Simulation summary

Calculations on threefold-coordinated F in 4 nm HfO2 on 1.205 nm SiO2 with a +0.4 V dipole with PBEsol yield an equivalent oxide thickness of 2.11 nm.